| formula | symmetry | method | result |
|---|---|---|---|
| Ca2TiO3F2 | No. 129 | DFT-PBEsol | conventional cell volume 202.2 Å³; number of formula units Z 2 |
| KBaBiPoO6 | P21/m | DFT-r2SCAN | conventional cell volume 322.4 Å³; number of atoms in the cell 20; volume per atom 16.12 Å³ |
| TiNiAl5 | No. 123 | PET-OMat-S (machine-learned potential) | unit-cell volume 108.5 Å³; number of atoms in the cell 7; volume per atom 15.50 Å³ |
| LiSbTeSe | R3m | DFT-r2SCAN | unit-cell volume (hexagonal axes, 12 atoms) 313.7 Å³ |